PET-OMat-S (machine-learned potential) run on Sr2AuSb (P4/mmm, No. 123) finished: cell volume V (Z = 1) = 124.7 Å³, volume per atom = 31.16 Å³
DFT-r2SCAN run on Cs2KAl3F12 (R-3m, No. 166) finished: volume of the conventional unit cell (hexagonal axes, Z = 3) = 812.2 Å³, volume per atom = 15.04 Å³
DFT-PBEsol run on Zn2GaAl (C2/m, No. 12) finished: conventional cell volume = 123.3 Å³, number of formula units Z = 2, volume per atom = 15.41 Å³
r²SCAN+rVV10 run on ordered Ba0.5Sr0.5Cu (P6_3mc, No. 186) finished: cell volume (8 atoms) = 260.6 Å³, volume per atom = 32.57 Å³
MACE-MPA-0 (machine-learned potential) run on Zr2AgAl (I4/mmm) finished: volume of the unit cell (Z = 2) = 155.4 Å³, volume per atom = 19.42 Å³
vdW-DF2 run on BaAu2Si2 (I4/mmm, No. 139) finished: cell volume (Z = 2) = 243.2 Å³, volume per atom = 24.32 Å³
DFT-r2SCAN run on Y3Pt2Ge5 (Cmcm, No. 63) finished: volume of the conventional unit cell = 813.2 Å³, number of formula units Z = 4
r²SCAN+U run on SrCo2(AsO4)2 (P-1, No. 2) finished: cell volume V (Z = 2) = 334.1 Å³
PET-OMat-S+D3(BJ) (machine-learned potential) run on MgAlSbTe (Cm) finished: unit cell volume (8 atoms) = 247.6 Å³, volume per atom = 30.95 Å³
WC run on BeZnTe2 (P-4m2, No. 115) finished: unit cell volume = 99.37 Å³, number of formula units Z = 1, volume per atom = 24.84 Å³
PET-OMAD-S (machine-learned potential) run on beta-lutetium disilicate finished: volume of the conventional unit cell = 279.9 Å³, number of atoms in the cell = 22
DFT-r2SCAN run on Co2NiAl4 (P4/mmm, No. 123) finished: unit-cell volume = 90.58 Å³, number of formula units Z = 1
HSEsol run on Sr6Ge2OS (P2_1/c, No. 14) finished: cell volume = 574.8 Å³, number of atoms in the cell = 20
DFT-r2SCAN run on NaLaEuH6 (P3, No. 143) finished: volume of the unit cell (9 atoms) = 120.3 Å³
MACE-MPA-0+D3(BJ) (machine-learned potential) run on SrAl2SnO6 (P-3m1, No. 164) finished: cell volume V (Z = 1) = 121.2 Å³
r²SCAN+rVV10 run on Ba4HfO6 (R-3c, No. 167) finished: volume of the unit cell (hexagonal axes) = 1189 Å³, number of atoms in the cell = 66
r²SCANh run on Cs2OsO2Br4 (C2/m) finished: unit-cell volume = 594.4 Å³, number of formula units Z = 2
DFT-r2SCAN run on Ca2NpTaN5 (Cmc21) finished: unit cell volume = 521.6 Å³, number of atoms in the cell = 36
optB88-vdW run on K2BaCdBiSb (I2_12_12_1, No. 24) finished: cell volume (Z = 4) = 988.3 Å³
PET-OMat-S (machine-learned potential) run on SrAu2ZnAl (F222, No. 22) finished: conventional cell volume (20 atoms) = 440.6 Å³
PET-OMAD-S (machine-learned potential) run on Y2Pt2Sn (P4/mbm, No. 127) finished: cell volume (10 atoms) = 213.4 Å³, volume per atom = 21.34 Å³
SevenNet-l3i5+D3(BJ) (machine-learned potential) run on Hf4ZrS9Se (P3m1, No. 156) finished: unit cell volume = 329.8 Å³, number of formula units Z = 1
DFT (LDA) run on Ba2AgIn4Al3 (P-4m2, No. 115) finished: volume of the conventional unit cell (Z = 1) = 248.8 Å³
DFT-r2SCAN run on LaSb3O9 (Cmcm) finished: cell volume V (Z = 4) = 689.0 Å³, volume per atom = 13.25 Å³